Computed values

Task: estimate the r²SCAN result for Pd2P2O7 (space group C2/m).
Answer: hole effective mass along [010] 3.4 m_e, effective hole mass along a direction 17° from the a axis 5.3 m_e and hole eff. mass (17° from ab-plane normal) 7.4 m_e

Q: What does r²SCAN give for migration of the Cl interstitial in MoS2 (space group P63/mmc) (bulk 2H, charge state +1)?
A: The E_mig within the (0 0 1) plane is 0.07 eV.